According to r²SCAN+rVV10 with HSE06 band edges, a C interstitial in Sc2CF2 in P-3m1 has a zero phonon line (hole capture at charge 0) of 0.98 eV, a relaxation energy (hole capture at charge 0) of 0.52 eV, a mean phonon energy (hole capture at charge 0) of 72 meV, a lower bound on the Huang Rhys factor (hole capture at charge 0) of 7.1 and a classical barrier to nonradiative capture (hole capture at charge 0) of 0.10 eV.
According to DFT-PBEsol, a MoRh2Co(1 0 0) slab in I4/mmm (3.8 Å film) has a density of states within about 0.2 eV of the Fermi level of 1.353 states/eV per atom and a largest spin moment on one atom of 0.000 μB.
At the DFT-r2SCAN level, Tl2TiO3 in Pnma shows an electron Frohlich coupling of 1.52, an electron polaron binding of 71 meV, an electron polaron mass of 0.57 m_e, a hole Frohlich coupling of 4.17, a hole polaron binding of 204 meV and a hole polaron mass of 9.1 m_e.
At the DFT-r2SCAN level, Pd2PtAl3 in P4/mmm shows a permittivity at 633 nm (ε1) of -6.3 and a permittivity at 633 nm (ε2) of 2.2.